Computed values

compound	space group	system	functional	remark	result
Ag2 Ca2 In3	C2/m	-	DFT-r2SCAN	-	elastic constant (C44) 39.0 GPa; elastic constant (C55) 21.6 GPa; elastic constant (C66) 19.5 GPa; elastic constant (C15) 1.8 GPa; elastic constant (C25) 3.2 GPa; elastic constant (C35) 5.8 GPa
Cd1 S3 Zn2(11-20) slab	R3m	film thickness 5.8 Å	BLYP	doubtful: it includes the strain energy of another functional's geometry	surface energy 0.36 J/m²
Ga16 Ni1 O40 Sn6 Ti1	P1	-	r2SCANh	-	energy above competing phases 106 meV/atom
N3 Nb1 Sr2	C2/c	niobium monovacancy (VNb)	r2SCAN with HSE06 band edges	-	zero phonon line (electron capture at charge +1) 1.70 eV; relaxation energy (electron capture at charge +1) 1.05 eV; emission peak if radiative (electron capture at charge +1) 0.65 eV; emission width at 300 K (electron capture at charge +1) 0.59 eV
Cu4 Sc1 Zn2	I4/mmm	-	DFT-r2SCAN	-	shear modulus 40.6 GPa; Young's modulus 110 GPa; Poisson ratio 0.35; density 7.50 g/cm³; hydrostatic bulk modulus 124 GPa; universal anisotropy index 0.88
Ba2 Hf1 O4	I4/mmm	-	r2SCAN+D3(BJ)-ATM	-	volume 16.6 Å³ per atom
C2H12F5N6Sb	C2/m	-	DFT-r2SCAN	-	r2SCAN gap without the coupling 5.46 eV
B12 H9 Mg1	P-3m1	-	r2SCANh	-	calculated band gap 5.34 eV